compound  symmetry  method  conventional cell volume (10 atoms) [Å³]  volume per atom [Å³]
B$_{2}$BeIr$_{2}$  I4/mmm  r2SCAN  99.50  9.950